DFT results

Zr3Co2Ag in P4/mmm was studied in PBEsol+DMFT, where its electronic heat capacity coefficient equals 22.086 mJ/(mol K²).
Within r²SCAN+rVV10, La6Sb5As in C2/m is found to have an energy above the convex hull of 13 meV per atom, an E_coh of 5.09 eV/atom, a density of states at the Fermi level of 0.07 per eV per atom, a γ_band of 1.9 mJ/(mol K²), a D_calc of 6.19 g/cm³ and a formation enthalpy with spin-orbit coupling of -1.565 eV/atom.
tetragonal RuFe₃Zn₄ in P4/mmm (on the lattice of RuFe3Al4) was studied in PBEsol+DMFT, where its electronic heat capacity coefficient equals 169.20 mJ/(mol K²).
Within DFT-r2SCAN, orthorhombic Y₅Ag₂Si₂ in Cmce is found to have an energy above the convex hull of 56 meV per atom, an E_coh of 4.50 eV/atom, a density of states at the Fermi level of 0.72 per eV per atom, a γ_band of 15.39 mJ/(mol K²) and a D_calc of 5.39 g/cm³.
Within r²SCAN+rVV10, hexagonal Sr₂AgAuBi₂ in P-6m2 is found to have an energy above the convex hull of 1 meV per atom, an E_coh of 3.43 eV/atom, a density of states at the Fermi level of 0.04 per eV per atom, a γ_band of 0.54 mJ/(mol K²), a D_calc of 8.45 g/cm³ and a formation enthalpy with spin-orbit coupling of -0.750 eV/atom.
Within r²SCAN, harmonic, at constant volume, orthorhombic BeSiN₂ is found to have a molar heat capacity at constant volume at 298 K (harmonic, r²SCAN) of 50.0 J/(mol K).
Within DFT-r2SCAN, tetragonal VWMo₂ in P4/mmm is found to have an energy above the convex hull of 9 meV per atom, an E_coh of 6.08 eV/atom, a density of states at the Fermi level of 0.45 per eV per atom, a γ_band of 4.24 mJ/(mol K²), a D_calc of 11.76 g/cm³ and a formation enthalpy with spin-orbit coupling of -0.096 eV/atom.
Within r²SCAN+rVV10, triclinic MnC₁₂N₄H₈Se₂Cl₂ in P-1 is found to have a 50 K vibrational entropy of 52 J/(mol K), a 100 K vibrational entropy of 133 J/(mol K), a 200 K vibrational entropy of 273 J/(mol K), a 298 K vibrational entropy of 389 J/(mol K), a 600 K vibrational entropy of 679 J/(mol K) and a 1000 K vibrational entropy of 963 J/(mol K).